PBEsol gives ordered CsCuS0.5Se0.5 (Amm2, orthorhombic) a conduction-band effective mass of 0.35 mₑ.
r2SCAN+U gives FeO12P3Ti2 (R-3c, rhombohedral) an EFG Vzz (P) of 1.05 ×10²¹ V/m² and a P-site field-gradient asymmetry parameter of 0.56.
PBEsol predicts that ordered ZnHf0.5Ti0.5N2 (P2/m, monoclinic) has a K0 of 218 GPa.
r2SCAN predicts that PtAu5 (Cmmm) has an electronic DOS at the Fermi energy of 0.29 per eV per atom.
r2SCAN+rVV10 gives NaTlInCl6 (P-31c) an EFG Vzz (In) of -0.052 ×10²¹ V/m², an In-site field-gradient asymmetry parameter of 0.00, an unsigned quadrupole coupling constant (QCC) of In of 0.962 MHz, a highest zero-field quadrupole resonance frequency of the In nuclei of 0.160 MHz, an EFG Vzz (Cl) of -11.3 ×10²¹ V/m² and a Cl-site field-gradient asymmetry parameter of 0.60.
HSE06 predicts that Cs3CaMg2Br9 (P-3m1) has a calculated Eg (direct) of 4.90 eV, a calculated electronic band gap Eg with SOC included of 4.63 eV and a calculated minimum direct band gap with spin-orbit coupling of 4.83 eV.
r2SCAN predicts that Lu2O5Zr (C2/c, monoclinic) has a softest optical mode frequency at q = 0 (negative if unstable) of 84.88 cm-1.
HSE06 gives CaHfSb (P4/nmm, tetragonal) a ΔHf of -0.76 eV atom⁻¹.
PBEsol gives the (110) surface of MnFe2PtNi2 (P4mm) (7.4 Å film) (remark: not the ground state) a net spin moment of 1.84 Bohr magnetons per atom.
r2SCAN gives AgBa2F8 (Immm, orthorhombic) a net spin moment of 0.00 Bohr magnetons per atom.
r2SCAN predicts that AgPd2Sr3 (Pnma, orthorhombic) has a Fermi-level DOS projected onto Sr 4d orbitals (per eV per Sr atom) of 0.53, a Fermi-level DOS projected onto Pd 4d orbitals (per eV per Pd atom) of 0.11 and a Fermi-level DOS projected onto Ag 4d orbitals (per eV per Ag atom) of 0.041.
r2SCAN gives Zr6SnSb (Amm2) an electronic DOS at the Fermi energy of 0.67 per eV per atom.
HSEsol gives α-C2SiTi3 an elastic stiffness coefficient c33 of 412 GPa, an elastic stiffness coefficient c44 of 180 GPa and an elastic stiffness coefficient c66 of 162 GPa.
r2SCAN predicts that Hf3Ni2Zn9 (Immm, orthorhombic) has an EFG Vzz (Ni) of 2.68 ×10²¹ V/m², a Ni-site field-gradient asymmetry parameter of 0.42, an unsigned quadrupole coupling constant (QCC) of Ni of 10.5 MHz and a highest zero-field quadrupole resonance frequency of the Ni nuclei of 5.41 MHz.
r2SCAN+rVV10 predicts that Pd13Te3(111) (Fd-3m)/Cu(111) (Fm-3m), fit 2 has an ideal work of separation (W_sep) of 2.97 J m-2, a shortest film–substrate distance of 2.45 Å and a contact potential difference Φ(film) − Φ(substrate) of -0.289 eV.
r2SCAN gives CaPdY (C2/m, monoclinic) a modulus of hydrostatic compression of 47.4 GPa.
r2SCAN+U gives SrLaNiO4 (Cmcm) (at 300 K) a frequency ω at which the normalized cumulative κL reaches 50% of 74 cm-1 and a frequency ω at which the normalized cumulative κL reaches 90% of 494 cm-1.
r2SCAN+SOC gives NiSe2Te (P2_1, monoclinic) a SOC-induced valence-band spin splitting of 21 meV, a valence-band spin-splitting strength αv of 0.16 eV Å and a magnitude of the conduction-band spin splitting of 45 meV.
r2SCAN gives BaO10Pr2Ti3 (Cmcm, orthorhombic) an electron DOS mass mde of 1.2 mₑ, an effective DOS Nc (T = 300 K) of 3.5e+19 per cm³, an energy of the next conduction band above the lowest one of 0.38 eV, a mh of 1.9 mₑ, a mh* (DOS) of 3.3 mₑ and a valence-band effective DOS at room temperature of 1.5e+20 per cm³.
PBEsol gives RaSrSTe (R3m) (+1% uniaxial strain along [0001]) a softest optical mode frequency at q = 0 (negative if unstable) of 66.89 cm-1, an average ε∞ of 5.689, a directionally averaged long-wavelength refractive index of 2.385 and an optical anisotropy Δn (ne − no) of 0.002.
r2SCAN gives Au4Ga2Sn (R-3m, rhombohedral) an Au 5d electron count per atom (filled states) of 9.6, an occupied Au 5d band centre relative to EF of -4.87 eV, a Ga 4s electron count per atom (filled states) of 1.4, an occupied Ga 4s band centre relative to EF of -6.26 eV, a Ga 4p electron count per atom (filled states) of 2.1 and an occupied Ga 4p band centre relative to EF of -3.90 eV.
r2SCAN+rVV10 gives K2Nd2PaSe6 (C2/m, monoclinic) an electron DOS mass mde of 1.2 mₑ, an effective DOS Nc (T = 300 K) of 3.2e+19 per cm³, a splitting between the lowest CB and the next like-spin CB of 0.03 eV, a separation between Ec↑ and Ec↓ of 0.08 eV, a mh* (DOS) of 12 mₑ and a valence-band effective DOS at room temperature of 1e+21 per cm³.
PBEsol predicts that Nb3S6Ti (P6_322, hexagonal) has a N(E) within ~0.4 eV of EF of 0.308 states/eV per atom, a spin polarisation near the Fermi level of 71.02 % and a largest single-site spin moment (m_max) of 0.721 Bohr magnetons.
r2SCAN with HSE06 band edges predicts that iodine replacing selenium in ullmannite-type BiIrSe (in the growth that favours it most) (remark: further charges may be stable) has a defect formation energy of the +1 charge state for EF at the valence band edge of 0.95 eV and a defect formation energy of the 0 charge state for EF at the valence band edge of 2.12 eV.